First-principles data

Compound; Space group; Functional; Result
orthorhombic SnGe2SiO8; Cmmm; SCAN; "cell volume 230.5 Å³; number of formula units Z 2; volume per atom 9.602 Å³"
monoclinic KTlCO3; C2/c; r2SCAN+rVV10; "cell volume (Z = 4) 379.2 Å³; volume per atom 15.80 Å³"
orthorhombic B2SO6; Fdd2; r2SCAN+rVV10; "cell volume 702.7 Å³; number of atoms in the cell 72"
tetragonal Co2ZnAl3; P4/mmm; PET-OMat-S (machine-learned potential); "cell volume 77.20 Å³; number of atoms in the cell 6; volume per atom 12.87 Å³"
NbW2Mo3; Amm2; PBEsol; cell volume (Z = 2) 189.1 Å³
tetragonal In3BP4; P-4m2; TM; cell volume (8 atoms) 170.7 Å³
orthorhombic Sr3GeO4; Amm2; vdW-DF2; cell volume (16 atoms) 283.6 Å³
hexagonal BaPdSb; P-6m2; r²SCAN; "cell volume 90.60 Å³; number of atoms in the cell 3; volume per atom 30.20 Å³"